With r2SCAN, we obtain for Ir1 Ti1 (space group Amm2, orthorhombic) a conventional cell volume (12 atoms) of 179.3 Å³.
With PBE, we obtain for B3 Lu1 O6 (space group P2$_1$, monoclinic) a conventional cell volume (20 atoms) of 173.4 Å³ and a volume per atom of 8.670 Å³.
With PBEsol, we obtain for Zn7S6Se (space group Imm2) a conventional cell volume of 550.6 Å³ and a number of formula units Z of 2.
Calculations on cesium manganese tribromide (space group P6$_3$/mmc, hexagonal) with PBE yield a conventional cell volume (Z = 2) of 345.7 Å³.